- tetragonal Sc₄Mg₅Ag [P4/mmm]: DFT-r2SCAN energy above the hull (EAH) 21 meV atom⁻¹, cohesive energy of the solid 2.82 eV/atom, DOS at E_F 0.79 per eV per atom, bare linear specific-heat coefficient γ_b 18.5 mJ/(mol K²), mass per unit volume 3.06 g/cm3
- rhombohedral BaCaMg₂Au₄ [R3̄m]: DFT-r2SCAN energy above the hull (EAH) 31 meV atom⁻¹, cohesive energy of the solid 3.35 eV/atom, DOS at E_F 0.45 per eV per atom, bare linear specific-heat coefficient γ_b 8.48 mJ/(mol K²), mass per unit volume 8.55 g/cm3, DFT+SOC formation energy -0.703 eV/atom
- monoclinic Ni₆Cu₃Zn [Cm]: DFT-r2SCAN energy above the hull (EAH) 97 meV atom⁻¹, cohesive energy of the solid 4.06 eV/atom, DOS at E_F 0.82 per eV per atom, bare linear specific-heat coefficient γ_b 19.4 mJ/(mol K²), mass per unit volume 9.08 g/cm3
- orthorhombic TaNb₅ [Cmmm]: DFT-r2SCAN energy above the hull (EAH) 2 meV atom⁻¹, cohesive energy of the solid 6.69 eV/atom, DOS at E_F 1.39 per eV per atom, bare linear specific-heat coefficient γ_b 19.62 mJ/(mol K²), mass per unit volume 9.91 g/cm3, DFT+SOC formation energy -0.001 eV/atom
- rhombohedral Mg₄Ni₃Rh [R3̄m]: DFT-r2SCAN energy above the hull (EAH) 50 meV atom⁻¹, cohesive energy of the solid 3.49 eV/atom, DOS at E_F 0.18 per eV per atom, bare linear specific-heat coefficient γ_b 3.44 mJ/(mol K²), mass per unit volume 5.62 g/cm3
- MgV2Rh3 [P4/mmm]: DFT-r2SCAN energy above the hull (EAH) 38 meV atom⁻¹, cohesive energy of the solid 5.02 eV/atom, DOS at E_F 0.66 per eV per atom, bare linear specific-heat coefficient γ_b 9.42 mJ/(mol K²), mass per unit volume 8.55 g/cm3
- tetragonal Ba₂CaPd₃Bi₄ [P4̄m2]: r²SCAN+rVV10 energy above the hull (EAH) 57 meV atom⁻¹, cohesive energy of the solid 3.78 eV/atom, DOS at E_F 0.45 per eV per atom, bare linear specific-heat coefficient γ_b 10.6 mJ/(mol K²), mass per unit volume 8.65 g/cm3, DFT+SOC formation energy -0.747 eV/atom
- Ti8CuAg3 [P4/mmm]: DFT-r2SCAN energy above the hull (EAH) 0.0 meV atom⁻¹, cohesive energy of the solid 4.23 eV/atom, DOS at E_F 0.55 per eV per atom, bare linear specific-heat coefficient γ_b 15.5 mJ/(mol K²), mass per unit volume 6.42 g/cm3
- orthorhombic La₂Pd₅Pt [Pbam]: DFT-r2SCAN energy above the hull (EAH) 15 meV atom⁻¹, cohesive energy of the solid 5.10 eV/atom, DOS at E_F 0.24 per eV per atom, bare linear specific-heat coefficient γ_b 4.64 mJ/(mol K²), mass per unit volume 11.23 g/cm3, DFT+SOC formation energy -0.828 eV/atom
- tetragonal BaZn₂Ga₂ [I4/mmm]: DFT-r2SCAN energy above the hull (EAH) 54 meV atom⁻¹, cohesive energy of the solid 2.49 eV/atom, DOS at E_F 0.42 per eV per atom, bare linear specific-heat coefficient γ_b 5.00 mJ/(mol K²), mass per unit volume 6.15 g/cm3
- monoclinic Cu₅Te₂S₂ [C2/m]: DFT-r2SCAN energy above the hull (EAH) 43 meV atom⁻¹, cohesive energy of the solid 3.47 eV/atom, DOS at E_F 0.41 per eV per atom, bare linear specific-heat coefficient γ_b 8.64 mJ/(mol K²), mass per unit volume 6.02 g/cm3, DFT+SOC formation energy -0.145 eV/atom
- monoclinic Pd₄Zn₃In₂ [C2/m]: DFT-r2SCAN energy above the hull (EAH) 81 meV atom⁻¹, cohesive energy of the solid 3.33 eV/atom, DOS at E_F 0.27 per eV per atom, bare linear specific-heat coefficient γ_b 5.85 mJ/(mol K²), mass per unit volume 10.05 g/cm3
- cubic HfNiCuAl [F4̄3m]: DFT-r2SCAN energy above the hull (EAH) 12 meV atom⁻¹, cohesive energy of the solid 5.14 eV/atom, DOS at E_F 0.38 per eV per atom, bare linear specific-heat coefficient γ_b 3.64 mJ/(mol K²), mass per unit volume 9.60 g/cm3, DFT+SOC formation energy -0.512 eV/atom
- tetragonal Ca₃YCo₈P₈ [P4/mmm]: DFT-r2SCAN energy above the hull (EAH) 1 meV atom⁻¹, cohesive energy of the solid 4.66 eV/atom, DOS at E_F 0.41 per eV per atom, bare linear specific-heat coefficient γ_b 19.2 mJ/(mol K²), mass per unit volume 5.53 g/cm3
- orthorhombic Sc₅Ir₂Ga₅ [Immm]: DFT-r2SCAN energy above the hull (EAH) 36 meV atom⁻¹, cohesive energy of the solid 4.86 eV/atom, DOS at E_F 0.61 per eV per atom, bare linear specific-heat coefficient γ_b 17.3 mJ/(mol K²), mass per unit volume 7.35 g/cm3, DFT+SOC formation energy -0.806 eV/atom
- Fe2NbGe [Fm-3m]: DFT-r2SCAN energy above the hull (EAH) 177 meV atom⁻¹, cohesive energy of the solid 5.01 eV/atom, DOS at E_F 0.29 per eV per atom, bare linear specific-heat coefficient γ_b 2.76 mJ/(mol K²), mass per unit volume 8.72 g/cm3
- cubic Hf₂IrCu [Fm3̄m]: DFT-r2SCAN energy above the hull (EAH) 61 meV atom⁻¹, cohesive energy of the solid 6.54 eV/atom, DOS at E_F 0.65 per eV per atom, bare linear specific-heat coefficient γ_b 6.16 mJ/(mol K²), mass per unit volume 14.84 g/cm3, DFT+SOC formation energy -0.613 eV/atom
- Ba3Au2Al2 [Immm]: DFT-r2SCAN energy above the hull (EAH) 80 meV atom⁻¹, cohesive energy of the solid 3.41 eV/atom, DOS at E_F 0.64 per eV per atom, bare linear specific-heat coefficient γ_b 10.57 mJ/(mol K²), mass per unit volume 6.28 g/cm3, DFT+SOC formation energy -0.544 eV/atom
- tetragonal Y₃Pd₂Zn [P4/mmm]: DFT-r2SCAN energy above the hull (EAH) 20 meV atom⁻¹, cohesive energy of the solid 4.39 eV/atom, DOS at E_F 0.62 per eV per atom, bare linear specific-heat coefficient γ_b 8.70 mJ/(mol K²), mass per unit volume 6.93 g/cm3
- monoclinic Ga₆Al₅ [C2/m]: DFT-r2SCAN energy above the hull (EAH) 100 meV atom⁻¹, cohesive energy of the solid 3.08 eV/atom, DOS at E_F 0.36 per eV per atom, bare linear specific-heat coefficient γ_b 9.2 mJ/(mol K²), mass per unit volume 4.76 g/cm3
- hexagonal Ti₃S₄ [P6₃/m]: DFT-r2SCAN energy above the hull (EAH) 0.0 meV atom⁻¹, cohesive energy of the solid 5.36 eV/atom, DOS at E_F 0.27 per eV per atom, bare linear specific-heat coefficient γ_b 4.41 mJ/(mol K²), mass per unit volume 3.40 g/cm3 [lab value: Ti3S4 (phase not stated): density 3.75 g/cm³]
- rhombohedral Ba₂AuAt [R3̄m]: r²SCAN+rVV10 energy above the hull (EAH) 0.0 meV atom⁻¹, DOS at E_F 0.25 per eV per atom, bare linear specific-heat coefficient γ_b 2.36 mJ/(mol K²), mass per unit volume 6.73 g/cm3, DFT+SOC formation energy -1.063 eV/atom
- orthorhombic Zr₆Co₂Ga [Immm]: DFT-r2SCAN energy above the hull (EAH) 104 meV atom⁻¹, cohesive energy of the solid 5.37 eV/atom, DOS at E_F 0.80 per eV per atom, bare linear specific-heat coefficient γ_b 17.01 mJ/(mol K²), mass per unit volume 6.94 g/cm3
- half-Heusler LiInSn [F4̄3m]: DFT-r2SCAN energy above the hull (EAH) 36 meV atom⁻¹, cohesive energy of the solid 2.68 eV/atom, DOS at E_F 0.04 per eV per atom, bare linear specific-heat coefficient γ_b 0.27 mJ/(mol K²), mass per unit volume 5.28 g/cm3, DFT+SOC formation energy -0.270 eV/atom
- CoNi [C2/m]: DFT-r2SCAN energy above the hull (EAH) 34 meV atom⁻¹, cohesive energy of the solid 4.68 eV/atom, DOS at E_F 0.84 per eV per atom, bare linear specific-heat coefficient γ_b 3.98 mJ/(mol K²), mass per unit volume 9.20 g/cm3
- tetragonal La₂Rh₃PdSi₄ [P4̄m2]: DFT-r2SCAN energy above the hull (EAH) 63 meV atom⁻¹, cohesive energy of the solid 5.72 eV/atom, DOS at E_F 0.72 per eV per atom, bare linear specific-heat coefficient γ_b 16.9 mJ/(mol K²), mass per unit volume 7.53 g/cm3
- cubic Ta₆Co₁₆Si₇ [Fm3̄m]: DFT-r2SCAN energy above the hull (EAH) 0.0 meV atom⁻¹, cohesive energy of the solid 5.86 eV/atom, DOS at E_F 0.70 per eV per atom, bare linear specific-heat coefficient γ_b 47.8 mJ/(mol K²), mass per unit volume 10.74 g/cm3, DFT+SOC formation energy -0.485 eV/atom
- CaBi3 [P-1]: r²SCAN+rVV10 energy above the hull (EAH) 66 meV atom⁻¹, cohesive energy of the solid 2.88 eV/atom, DOS at E_F 0.29 per eV per atom, bare linear specific-heat coefficient γ_b 2.76 mJ/(mol K²), mass per unit volume 8.56 g/cm3, DFT+SOC formation energy -0.408 eV/atom
- orthorhombic Co₄Al₃Ge [Pmmm]: DFT-r2SCAN energy above the hull (EAH) 27 meV atom⁻¹, cohesive energy of the solid 4.60 eV/atom, DOS at E_F 0.26 per eV per atom, bare linear specific-heat coefficient γ_b 4.80 mJ/(mol K²), mass per unit volume 7.02 g/cm3
- ZnGaBi [F-43m]: DFT-r2SCAN energy above the hull (EAH) 153 meV atom⁻¹, cohesive energy of the solid 2.06 eV/atom, DOS at E_F 0.05 per eV per atom, bare linear specific-heat coefficient γ_b 0.36 mJ/(mol K²), mass per unit volume 7.89 g/cm3, DFT+SOC formation energy 0.159 eV/atom
- CaRh2In [Fm-3m]: DFT-r2SCAN energy above the hull (EAH) 59 meV atom⁻¹, cohesive energy of the solid 4.32 eV/atom, DOS at E_F 0.47 per eV per atom, bare linear specific-heat coefficient γ_b 4.40 mJ/(mol K²), mass per unit volume 8.49 g/cm3
- orthorhombic SrZnIn [Pnma]: DFT-r2SCAN energy above the hull (EAH) 4 meV atom⁻¹, cohesive energy of the solid 2.34 eV/atom, DOS at E_F 0.56 per eV per atom, bare linear specific-heat coefficient γ_b 3.96 mJ/(mol K²), mass per unit volume 5.59 g/cm3